Computed values

Crystal & Space group & Functional & Cell volume V (14 atoms) [Å³] \\
\hline
KNaMoO4 & No. 143 & r2SCAN meta-GGA & 228.6 \\